Calculated properties

r2SCAN+rVV10 with HSE06 band edges gives the F(Te) defect in Be1 Cd1 Te2 (I-42d) (growth conditions most conducive to defect formation) a formation energy with Fermi level in mid gap of 2.15 eV.
r2SCAN's bands fitted to HSE06's (with spin-orbit coupling) gives Al2 Sb6 Sr5 (Pbam) (temperature: 300, bands: hse06, carriers: electrons, doping: 19) a band gap of the bands used, in HSE06 with spin-orbit coupling of 0.52 eV.
DFT-r2SCAN predicts that chernovite (YAsO4) (temp. 600 K) has a frequency below which heat is carried in 100 nm grains (50%) of 99 cm-1 and a frequency below which heat is carried in 100 nm grains (90%) of 245 cm-1.
r2SCAN+U+rVV10 predicts that F19 Mg1 O5 V6 (P1) has a nearest neighbours (V–O) of 1.60 Å, a nearest neighbours (V–F) of 1.71 Å and a nearest neighbours (Mg–F) of 1.94 Å.
DFT-r2SCAN gives MnV2Te4 (C2/m) (remark: metallic, and in good metals electrons carry most of the heat) a bulk over shear modulus of 1.91, a longitudinal sound speed of 3.78 km/s, a transverse sound speed of 2.10 km/s, a mean sound speed of 2.34 km/s, a Debye temperature of 237 K and a minimum lattice thermal conductivity of 0.52 W/(m K).
MACE-MPA-0 (machine-learned potential) predicts that Al3 B1 N2 P2 (P3m1) has a volume of 13.3 Å³/atom.
DFT-r2SCAN predicts that Ca1 Co5 Si3 (Cmcm) has a mean Bader charge (Ca) of 1.42 e, a mean Bader charge (Co) of -0.33 e and a mean Bader charge (Si) of 0.08 e.
DFT-r2SCAN gives BaAg2AuIn (Imm2) a permittivity at 633 nm (ε1) of -12 and a permittivity at 633 nm (ε2) of 10.
DFT-r2SCAN gives Rb3PaO4 (Cmmm) an electron density of states mass of 0.73 m_e, an effective density of conduction states at 300 K of 1.6e+19 per cm³, a distance to the next conduction band of 0.46 eV, a hole mass of 2.7 m_e, a hole density of states mass of 3.2 m_e and an effective density of valence states at 300 K of 1.5e+20 per cm³.
MACE-MPA-0 (machine-learned potential) gives B1 C1 Nb1 Zr1 (P4/mmm) a bulk modulus of 246 GPa.
DFT-r2SCAN gives Mg4RhPtIn2 (P-6m2) a reflectance (450 nm) of 46 %, a reflectance (550 nm) of 55 %, a reflectance (633 nm) of 54 % and a reflectance (650 nm) of 53 %.
DFT-r2SCAN gives CaY2Ag (P4mm) an interband ε2 (3 eV) of 7.0 and an interband ε2 (5 eV) of 3.6.